First-principles data

4H-SiC [P63mc], Sc on Si's site next to vanadium (V, which isn't a vacancy) on Si's site; DFT (r2SCAN); lowest energy found relative to the nearest-neighbour configuration for defects 4.36 Å apart in charge state 0: 0.47 eV
Ga$_{3}$Cr$_{4}$Y$_{2}$C$_{3}$ [No. 15]; DFT (r2SCAN); slope of ln(magnetic moment) vs. ln(volume): 1.55; inverse volume compressibility: 127 GPa
H$_{2}$SeO$_{4}$ [No. 19]; r²SCAN+rVV10; electron DOS mass m$_{de}$: 0.62 mₑ; CB effective density of states at 300 K: 1.2e+19 cm⁻³; energy difference between the first and second conduction bands: 1.13 eV; valence-band hole effective mass: 7.2 mₑ; m$_{h}$* (DOS): 11 mₑ; valence-band effective DOS at 300 K: 8.8e+20 cm⁻³
W$_{2}$LaGe$_{2}$C [No. 123]; DFT (r2SCAN); position of the reflectivity dip: 440 nm; dip reflectance: 40 %
C$_{10}$H$_{12}$F$_{6}$NO$_{2}$P [No. 2]; r²SCAN + spin-orbit coupling; spin splitting of the valence band: 0.00 meV; valence-band spin-splitting coefficient α: 0.00 eV Å; energy separation of the spin-split conduction bands: 0.00 meV; SOC-induced spin-splitting parameter α (conduction band): 0.00 eV Å
Ni$_{3}$AgBa$_{2}$F$_{12}$ [No. 12]; r²SCAN+U; Curie temperature: 13 K; magnetic transition temperature (MFA): 22 K; Curie–Weiss θ: -35 K; width of the magnon spectrum: 12 meV; spin-wave stiffness: 107 meV Å²; exchange constant A: 0.17 pJ/m
GaPdSc [No. 187]; MACE-MPA-0 (machine-learned potential); formation enthalpy: -0.81 eV atom⁻¹
In$_{3}$Rh$_{2}$Ni [No. 164]; DFT (r2SCAN); Drude plasma frequency: 4.47 eV; Fermi-surface rms average of v$_{F}$: 4.91 ×10⁵ m/s; figure of merit ρ$_{0λ}$: 14.0 ×10⁻¹⁶ Ω m²; min. plasma freq.: 4.22 eV; maximum plasma energy ħω_p: 4.59 eV; ρ$_{0λ}$ along the best axis: 12.8 ×10⁻¹⁶ Ω m²